DFT results

Compound, Symmetry, Theory, Result
Nb3Se5Cl7, P2_1/m, r2SCAN+rVV10, elastic constant (C46) 7.1 GPa
gadolinium titanium oxide GdTi2O5, Pbam, r2SCAN+U, elastic constant (C11) 178 GPa; elastic constant (C12) 118 GPa; elastic constant (C13) 123 GPa; elastic constant (C22) 329 GPa; elastic constant (C23) 112 GPa; elastic constant (C33) 256 GPa
full-Heusler Ru2TiGe, -, r2SCAN meta-GGA, elastic constant (C11) 443 GPa; elastic constant (C12) 153 GPa; elastic constant (C44) 126 GPa
ordered Sr0.5Ca0.5Ge, Pmc2_1, r2SCAN meta-GGA, elastic constant (C11) 103 GPa; elastic constant (C12) 22.8 GPa; elastic constant (C13) 26.4 GPa; elastic constant (C22) 78.6 GPa; elastic constant (C23) 27.3 GPa; elastic constant (C33) 85.9 GPa
manganese iron gallium oxide Mn2FeGaO6, P1, r2SCAN+U, elastic constant (C44) 56.7 GPa; elastic constant (C55) 82.3 GPa; elastic constant (C66) 63.1 GPa; elastic constant (C14) 34.0 GPa; elastic constant (C15) 4.2 GPa; elastic constant (C16) 4.6 GPa
LiAsF6, R-3, r2SCAN meta-GGA, elastic constant (C15) -2.2 GPa
calcium manganese phosphide CaMn3P2, C2/m, r2SCAN meta-GGA, elastic constant (C46) 8.8 GPa
AsSeS, P2_1, r2SCAN+rVV10 and r2SCAN, elastic constant (C44) 7.6 GPa; elastic constant (C55) 2.4 GPa; elastic constant (C66) 4.9 GPa; elastic constant (C15) 2.3 GPa; elastic constant (C25) 0.2 GPa; elastic constant (C35) 0.8 GPa
C20H24Mo2N2O8, P-1, r2SCAN+rVV10, elastic constant (C24) 3.6 GPa; elastic constant (C25) -7.2 GPa; elastic constant (C26) -2.1 GPa; elastic constant (C34) 3.4 GPa; elastic constant (C35) -1.2 GPa; elastic constant (C36) -6.2 GPa
manganese hafnium tin oxide MnHfSnO6, P4_2nm, r2SCAN+U, elastic constant (C11) 283 GPa; elastic constant (C12) 193 GPa; elastic constant (C13) 151 GPa; elastic constant (C33) 449 GPa; elastic constant (C44) 111 GPa; elastic constant (C66) 215 GPa
NbWMo2 intermetallic, P4/mmm, r2SCAN meta-GGA, elastic constant (C11) 408 GPa; elastic constant (C12) 220 GPa; elastic constant (C13) 156 GPa; elastic constant (C33) 469 GPa; elastic constant (C44) 96.1 GPa; elastic constant (C66) 158 GPa
lanthanum copper germanide LaCuGe2, Cmcm, r2SCAN meta-GGA, elastic constant (C11) 123 GPa; elastic constant (C12) 66.4 GPa; elastic constant (C13) 55.1 GPa; elastic constant (C22) 153 GPa; elastic constant (C23) 78.7 GPa; elastic constant (C33) 127 GPa